Q: What does HSE06 + SOC give for CaCd2As2 [P-3m1]?
A: The Seebeck coefficient S<sub>a</sub> of the undoped material at 600 K is -569 μV K⁻¹, the Seebeck coefficient S<sub>a</sub> of the undoped material at 900 K is -395 μV K⁻¹, the intrinsic Seebeck coefficient along the c axis at 600 K is -225 μV K⁻¹ and the intrinsic Seebeck coefficient along the c axis at 900 K is -35 μV K⁻¹.

Q: What does r2SCAN + SOC give for BaSnO<sub>2</sub> [No. 14]?
A: The intrinsic thermopower at 900 K is -183 μV K⁻¹.

Task: estimate the r2SCAN + SOC result for ScInSe2 [R-3m] (remark: The undoped crystal's own electrons and holes change the coefficient by 10 μV/K or more up to 10¹⁹ per cm³ at 600 K and up to 10¹⁹ at 900 K, and the second set's often at heavier doping and lower temperature too. Those values hang on the gap, and on giving electrons and holes the same relaxation time. r2SCAN usually makes a gap too narrow. HSE06 gives these bands a gap of 0.44 eV).
Answer: intrinsic thermopower at room temperature 228 μV K⁻¹, intrinsic thermopower at 600 K 121 μV K⁻¹ and intrinsic thermopower at 900 K 85 μV K⁻¹

Q: What does r2SCAN + SOC give for ordered Sr<sub>0.75</sub>Ca<sub>0.25</sub>Te [No. 65]?
A: The intrinsic thermopower at 900 K is -290 μV K⁻¹.

Task: estimate the r2SCAN + SOC result for TlP<sub>5</sub> [No. 26] (remark: The undoped crystal's own electrons and holes change the coefficient by 10 μV/K or more up to 10¹⁸ per cm³ at 900 K, and the second set's often at heavier doping and lower temperature too. Those values hang on the gap, and on giving electrons and holes the same relaxation time. r2SCAN usually makes a gap too narrow. HSE06 gives these bands a gap of 1.67 eV).
Answer: intrinsic thermopower at 900 K -264 μV K⁻¹

Task: estimate the r2SCAN + SOC result for YCuMgTe<sub>3</sub> [No. 11] (remark: The undoped crystal's own electrons and holes change the coefficient by 10 μV/K or more up to 10¹⁸ per cm³ at 600 K and up to 10¹⁹ at 900 K, and the second set's often at heavier doping and lower temperature too. Those values hang on the gap, and on giving electrons and holes the same relaxation time. r2SCAN usually makes a gap too narrow. HSE06 gives these bands a gap of 0.88 eV).
Answer: intrinsic thermopower along the most conductive direction at room temperature 280 μV K⁻¹, intrinsic thermopower along the most conductive direction at 600 K 184 μV K⁻¹, intrinsic thermopower along the most conductive direction at 900 K 128 μV K⁻¹, undoped Seebeck coefficient along the second-best conducting direction at room temperature -744 μV K⁻¹, undoped Seebeck coefficient along the second-best conducting direction at 600 K -458 μV K⁻¹ and undoped Seebeck coefficient along the second-best conducting direction at 900 K -355 μV K⁻¹

Q: What does r2SCAN + SOC give for Sc2Se3 [Fddd] (remark: The undoped crystal's own electrons and holes change the coefficient by 10 μV/K or more up to 10¹⁸ per cm³ at 900 K, and the second set's often at heavier doping and lower temperature too. Those values hang on the gap, and on giving electrons and holes the same relaxation time. r2SCAN usually makes a gap too narrow. HSE06 gives these bands a gap of 1.30 eV)?
A: The Seebeck coefficient S<sub>a</sub> of the undoped material at 600 K is -91 μV K⁻¹, the Seebeck coefficient S<sub>a</sub> of the undoped material at 900 K is -91 μV K⁻¹, the undoped b-axis Seebeck coefficient at 600 K is -62 μV K⁻¹ and the undoped b-axis Seebeck coefficient at 900 K is -49 μV K⁻¹.

Task: estimate the r2SCAN + SOC result for YSc2In3Se6 [C2/m] (remark: The undoped crystal's own electrons and holes change the coefficient by 10 μV/K or more up to 10¹⁸ per cm³ at 600 K and up to 10¹⁹ at 900 K, and the second set's often at heavier doping and lower temperature too. Those values hang on the gap, and on giving electrons and holes the same relaxation time. r2SCAN usually makes a gap too narrow).
Answer: intrinsic thermopower along the third most conductive direction at room temperature 132 μV K⁻¹, intrinsic thermopower along the third most conductive direction at 600 K 49 μV K⁻¹ and intrinsic thermopower along the third most conductive direction at 900 K 40 μV K⁻¹

Task: estimate the r2SCAN + SOC result for La<sub>2</sub>AgGaS<sub>5</sub> [No. 36] (remark: The undoped crystal's own electrons and holes change the coefficient by 10 μV/K or more up to 10¹⁸ per cm³ at 900 K, and the second set's often at heavier doping and lower temperature too. Those values hang on the gap, and on giving electrons and holes the same relaxation time. r2SCAN usually makes a gap too narrow. HSE06 gives these bands a gap of 2.11 eV).
Answer: intrinsic thermopower at 900 K -688 μV K⁻¹

Q: What does HSE06 + SOC give for Y<sub>2</sub>S<sub>3</sub> [No. 62]?
A: The intrinsic thermopower at 900 K is -398 μV K⁻¹.

Q: What does r2SCAN + SOC give for antiperovskite Ca<sub>3</sub>BiN (remark: The undoped crystal's own electrons and holes change the coefficient by 10 μV/K or more up to 10¹⁸ per cm³ at 600 K and up to 10¹⁹ at 900 K, and the second set's often at heavier doping and lower temperature too. Those values hang on the gap, and on giving electrons and holes the same relaxation time. r2SCAN usually makes a gap too narrow. HSE06 gives these bands a gap of 0.63 eV)?
A: The intrinsic thermopower at room temperature is 210 μV K⁻¹, the intrinsic thermopower at 600 K is 109 μV K⁻¹ and the intrinsic thermopower at 900 K is 67 μV K⁻¹.

Q: What does r2SCAN + SOC give for RbMo3Se3 [P63/m] (remark: The undoped crystal's own electrons and holes change the coefficient by 10 μV/K or more up to 10²⁰ per cm³ at 300 K, up to 10²⁰ at 600 K and up to 10²⁰ at 900 K, and the second set's often at heavier doping and lower temperature too. Those values, of which some even have their sign reversed, hang on the gap, and on giving electrons and holes the same relaxation time. r2SCAN can close a real gap. HSE06 gives these bands no gap)?
A: The intrinsic thermopower at room temperature is -1 μV K⁻¹, the intrinsic thermopower at 600 K is -2 μV K⁻¹ and the intrinsic thermopower at 900 K is -7 μV K⁻¹.

Q: What does HSE06 + SOC give for Sr<sub>4</sub>N<sub>2</sub>S [No. 63]?
A: The intrinsic thermopower at 900 K is -568 μV K⁻¹.

Task: estimate the r2SCAN + SOC result for AgBSe<sub>2</sub> [No. 2] (remark: The undoped crystal's own electrons and holes change the coefficient by 10 μV/K or more up to 10¹⁸ per cm³ at 900 K, and the second set's often at heavier doping and lower temperature too. Those values hang on the gap, and on giving electrons and holes the same relaxation time. r2SCAN usually makes a gap too narrow. HSE06 gives these bands a gap of 1.67 eV).
Answer: intrinsic thermopower along the most conductive direction at 600 K -582 μV K⁻¹, intrinsic thermopower along the most conductive direction at 900 K -452 μV K⁻¹, undoped Seebeck coefficient along the second-best conducting direction at 900 K 200 μV K⁻¹, intrinsic thermopower along the third most conductive direction at 600 K -122 μV K⁻¹ and intrinsic thermopower along the third most conductive direction at 900 K -61 μV K⁻¹

Task: estimate the r2SCAN + SOC result for ordered MgHf<sub>0.5</sub>Zr<sub>0.5</sub>N<sub>2</sub> [No. 10].
Answer: intrinsic thermopower along the most conductive direction at 900 K -444 μV K⁻¹, undoped Seebeck coefficient along the second-best conducting direction at 900 K -442 μV K⁻¹ and intrinsic thermopower along the third most conductive direction at 900 K -327 μV K⁻¹

Task: estimate the r2SCAN + SOC result for Sr<sub>2</sub>ZnN<sub>2</sub> [No. 139] (remark: The undoped crystal's own electrons and holes change the coefficient by 10 μV/K or more up to 10¹⁸ per cm³ at 900 K, and the second set's often at heavier doping and lower temperature too. Those values hang on the gap, and on giving electrons and holes the same relaxation time. r2SCAN usually makes a gap too narrow. HSE06 gives these bands a gap of 1.64 eV).
Answer: intrinsic thermopower at 600 K -372 μV K⁻¹ and intrinsic thermopower at 900 K -196 μV K⁻¹

Q: What does r2SCAN + SOC give for B20 CoSi (remark: The undoped crystal's own electrons and holes change the coefficient by 10 μV/K or more up to 10²¹ per cm³ at 300 K, up to 10²¹ at 600 K and up to 10²¹ at 900 K, and the second set's often at heavier doping and lower temperature too. Those values, of which some even have their sign reversed, hang on the overlap, and on giving electrons and holes the same relaxation time. HSE06 gives these bands no gap)?
A: The intrinsic thermopower at room temperature is 10 μV K⁻¹, the intrinsic thermopower at 600 K is -7 μV K⁻¹ and the intrinsic thermopower at 900 K is -33 μV K⁻¹.

Q: What does HSE06 + SOC give for Ba<sub>2</sub>ZnBiAs [No. 11]?
A: The intrinsic thermopower along the third most conductive direction at room temperature is 161 μV K⁻¹, the intrinsic thermopower along the third most conductive direction at 600 K is 29 μV K⁻¹ and the intrinsic thermopower along the third most conductive direction at 900 K is -43 μV K⁻¹.

Task: estimate the r2SCAN + SOC result for SrLaTa<sub>2</sub>O<sub>3</sub>N<sub>3</sub> [No. 1].
Answer: intrinsic thermopower at 900 K -322 μV K⁻¹

Q: What does r2SCAN + SOC give for Cd5Te4Se [P3m1] (remark: The undoped crystal's own electrons and holes change the coefficient by 10 μV/K or more up to 10¹⁹ per cm³ at 900 K, and the second set's often at heavier doping and lower temperature too. Those values hang on the gap, and on giving electrons and holes the same relaxation time. r2SCAN usually makes a gap too narrow. HSE06 gives these bands a gap of 0.89 eV)?
A: The Seebeck coefficient S<sub>a</sub> of the undoped material at room temperature is -323 μV K⁻¹, the Seebeck coefficient S<sub>a</sub> of the undoped material at 600 K is -255 μV K⁻¹ and the Seebeck coefficient S<sub>a</sub> of the undoped material at 900 K is -194 μV K⁻¹.

Task: estimate the r2SCAN + SOC result for La<sub>2</sub>ZrS<sub>5</sub> [No. 62].
Answer: intrinsic thermopower at 900 K 51 μV K⁻¹

Task: estimate the r2SCAN + SOC result for CuMg<sub>14</sub>AlO<sub>16</sub> [No. 47] (remark: The undoped crystal's own electrons and holes change the coefficient by 10 μV/K or more up to 10¹⁸ per cm³ at 900 K, and the second set's often at heavier doping and lower temperature too. Those values hang on the gap, and on giving electrons and holes the same relaxation time. r2SCAN usually makes a gap too narrow. HSE06 gives these bands a gap of 2.64 eV).
Answer: intrinsic thermopower at 900 K -592 μV K⁻¹

Q: What does HSE06 + SOC give for MgZn<sub>2</sub>As<sub>2</sub> [No. 164]?
A: The intrinsic thermopower at room temperature is -651 μV K⁻¹, the intrinsic thermopower at 600 K is -372 μV K⁻¹ and the intrinsic thermopower at 900 K is -275 μV K⁻¹.

Task: estimate the HSE06 + SOC result for Sr<sub>2</sub>Bi [No. 139].
Answer: Seebeck coefficient S<sub>a</sub> of the undoped material at 600 K -23 μV K⁻¹, Seebeck coefficient S<sub>a</sub> of the undoped material at 900 K -32 μV K⁻¹, intrinsic Seebeck coefficient along the c axis at room temperature 154 μV K⁻¹, intrinsic Seebeck coefficient along the c axis at 600 K 141 μV K⁻¹ and intrinsic Seebeck coefficient along the c axis at 900 K 79 μV K⁻¹